First-principles data

compound	theory	remark	result
C49 ZrSi2 (021) with a cubic MgAu (110) overlayer	r²SCAN+rVV10	-	W_sep 1.92 J/m2; minimum interfacial distance 2.44 Å; ΔΦ (MgAu relative to ZrSi2) -0.70 eV
P6/mmm YSi2(11-20) on Fm-3m Cu(110), fit 4	r²SCAN+rVV10	-	W_sep 2.49 J/m2; minimum interfacial distance 2.24 Å; ΔΦ (YSi2 relative to Cu) -0.838 eV
Cmcm VB(010) on R-3m Bi2Se3(0001)	r²SCAN+rVV10	this method failed a lab check: work of separation	W_sep 2.46 J/m2
cubic FeSi (100) with a cubic NaF (100) overlayer	r²SCAN+rVV10	-	W_sep 0.776 J/m2; minimum interfacial distance 2.15 Å; interface dipole Δ -2.23 eV
fluorite ThO2 (110) with a half-Heusler LiZnP (110) overlayer, lattice match 2	r²SCAN+rVV10	-	W_sep 1.06 J/m2; minimum interfacial distance 1.84 Å; interface dipole Δ 1.94 eV
tetragonal BaTiO3 (100) with a trirutile MgTa2O6 (100) overlayer	r²SCAN+rVV10	-	W_sep 1.49 J/m2; minimum interfacial distance 1.84 Å; interface dipole Δ 1.20 eV
orthorhombic FeP2 (010) with an orthorhombic SrH2 (100) overlayer	r²SCAN+rVV10	-	W_sep 1.30 J/m2; minimum interfacial distance 1.46 Å; interface dipole Δ -1.50 eV
Pnma MoO3(100) on R-3m NaTmS2(10-11)	r²SCAN+rVV10	-	W_sep 0.352 J/m2; minimum interfacial distance 2.20 Å; interface dipole Δ 1.16 eV